ordered AlSeI$_{0.5}$Cl$_{0.5}$ (No. 8)
functional: r2SCAN+rVV10
energy above the hull (EAH): 26 meV atom⁻¹
atomisation energy per atom: 3.73 eV/atom
mass density: 3.49 g/cm^3
formation energy with SOC: -1.111 eV/atom

FeK$_{2}$O$_{6}$Pu (No. 225)
functional: r2SCAN+U
energy above the hull (EAH): 6 meV atom⁻¹
mass density: 6.00 g/cm^3
formation energy with SOC: -2.285 eV/atom

sodium hydrogen difluoride (NaHF$_{2}$) (No. 140)
functional: r2SCAN
energy above the hull (EAH): 18 meV atom⁻¹
atomisation energy per atom: 3.66 eV/atom
mass density: 2.70 g/cm^3
observed: NaHF2 (R-3m): density 2.14 g/cm³

As$_{2}$BaNb$_{2}$O$_{11}$ (No. 166)
functional: r2SCAN
energy above the hull (EAH): 9 meV atom⁻¹
atomisation energy per atom: 5.58 eV/atom
mass density: 4.33 g/cm^3

CuHfNS (No. 166)
functional: r2SCAN
energy above the hull (EAH): 58 meV atom⁻¹
atomisation energy per atom: 5.77 eV/atom
mass density: 8.54 g/cm^3
formation energy with SOC: -1.269 eV/atom

Rb2Li2PuO4 (C2/m)
functional: r2SCAN+U
energy above the hull (EAH): 0.0 meV atom⁻¹
mass density: 6.01 g/cm^3

C$_{3}$H$_{5}$KO$_{4}$ (No. 14)
functional: r2SCAN+rVV10
energy above the hull (EAH): 143 meV atom⁻¹
atomisation energy per atom: 4.56 eV/atom
mass density: 1.91 g/cm^3

rubidium tellurate (Rb$_{2}$TeO$_{4}$) (No. 12)
functional: r2SCAN
energy above the hull (EAH): 0.0 meV atom⁻¹
atomisation energy per atom: 3.68 eV/atom
mass density: 4.12 g/cm^3
formation energy with SOC: -1.507 eV/atom

BrCl$_{4}$GaSn (No. 12)
functional: r2SCAN+rVV10
energy above the hull (EAH): 32 meV atom⁻¹
atomisation energy per atom: 3.10 eV/atom
mass density: 2.99 g/cm^3
formation energy with SOC: -1.205 eV/atom

CeLi$_{2}$SSe$_{2}$ (No. 65)
functional: r2SCAN
energy above the hull (EAH): 53 meV atom⁻¹
atomisation energy per atom: 4.19 eV/atom
mass density: 3.98 g/cm^3

LiMn2(P2O7)2 (P1)
functional: r2SCAN+U
energy above the hull (EAH): 78 meV atom⁻¹
mass density: 3.10 g/cm^3

F$_{2}$OTe (No. 4)
functional: r2SCAN+rVV10
energy above the hull (EAH): 0.0 meV atom⁻¹
atomisation energy per atom: 3.65 eV/atom
mass density: 5.16 g/cm^3
formation energy with SOC: -1.850 eV/atom

C$_{11}$H$_{8}$Fe$_{2}$O$_{7}$Te$_{2}$ (No. 2)
functional: r2SCAN+rVV10
energy above the hull (EAH): 333 meV atom⁻¹
atomisation energy per atom: 4.99 eV/atom
mass density: 2.71 g/cm^3
formation energy with SOC: -0.382 eV/atom

BiGeO$_{6}$Sb (No. 163)
functional: r2SCAN
energy above the hull (EAH): 3 meV atom⁻¹
atomisation energy per atom: 4.48 eV/atom
mass density: 7.23 g/cm^3
formation energy with SOC: -1.548 eV/atom

Br$_{6}$CdPbSn (No. 102)
functional: r2SCAN+rVV10
energy above the hull (EAH): 66 meV atom⁻¹
atomisation energy per atom: 2.78 eV/atom
mass density: 4.95 g/cm^3
formation energy with SOC: -0.876 eV/atom

C$_{3}$H$_{3}$Cu$_{3}$I$_{3}$N$_{3}$ (No. 62)
functional: r2SCAN+rVV10
energy above the hull (EAH): 157 meV atom⁻¹
atomisation energy per atom: 4.14 eV/atom
mass density: 4.19 g/cm^3
formation energy with SOC: -0.052 eV/atom